Computed values

| crystal | symmetry | system | theory | remark | surface energy σ [J m⁻²] |
|---|---|---|---|---|---|
| Cs2PbSn2Te4(010) slab | C2/m | 4.4 Å thick film | GGA-PBEsol | - | 0.25 |
| rhodonite (manganese metasilicate) | P-1 | (1-11)-oriented surface | r2SCAN+U | - | 0.83 |
| Ag2HgGeSe2S2(110) slab | Pmn2_1 | - | r²SCAN | - | 0.17 |
| CoAl6Si2(10-11) slab | P-62m | ISPIN = 1 | r²SCAN | - | 1.15 |
| CaMg2Ga(010) slab | Cmcm | Ca termination above 2 Mg | r²SCAN | - | 0.78 |
| AuIn4Sb | R-3m | (11-20) surface, 4.6 Å film | HSE | doubtful: it includes the strain energy of another functional's geometry | 0.44 |
| Hf2Ti3Si4(211) slab | P4_12_12 | - | r²SCAN | - | 2.32 |
| PtSnSe3(102) slab | Pnma | - | r2SCAN+rVV10 | - | 0.36 |
| ThCo2Ni3(130) slab | Cmmm | - | r²SCAN | - | 2.10 |
| Zr3Ni3Sb4 | I-43d | (321) surface, no spin | r2SCAN+rVV10 | may be polar | 1.64 |
| TlTmTe2 | R-3m | (01-12) surface, ending in Te over TlTm | r2SCAN+rVV10 | - | 0.61 |
| Pt2SnO6(40-1) slab | C2/m | - | r²SCAN | - | 0.50 |
| ScHf4Rh5(101) slab | P4/mmm | 6.3 Å thick film | PET-MAD-S 1.6 (machine-learned potential) | - | 2.31 |
| CuInSn(100) slab | P4/nmm | 11.2 Å thick film | LDA | doubtful: it includes the strain energy of another functional's geometry | 0.81 |
| Hf2TaAl | Cmcm | (110) surface | r²SCAN | - | 1.96 |
| Fe8Ga(110) slab | I4/mmm | - | r²SCAN | - | 2.16 |
| MnCo2Al3(110) slab | P4/mmm | 8.0 Å thick film | GGA-PBEsol | - | 2.32 |
| ScMoBC(111) slab | Cmcm | - | GGA-PBEsol | - | 1.97 |
| TiSi (titanium monosilicide) | Cmcm | (010)-oriented surface, Ti termination above Si | r²SCAN | - | 2.05 |
| EuAl2Ge2(0001) slab | P-3m1 | Al termination above Ge | r²SCAN | - | 0.90 |
| ZrMnAl | Amm2 | (111) surface | r²SCAN | - | 1.90 |
| Mg2IrZn2 | C2/c | (001) surface, 6.6 Å film | HSE | doubtful: it includes the strain energy of another functional's geometry | 1.24 |
| Cu15V9O32 | C2/m | (001) surface | r²SCAN | - | 0.49 |
| W2MoAu2Si5(001) slab | Pmmn | - | r²SCAN | - | 1.15 |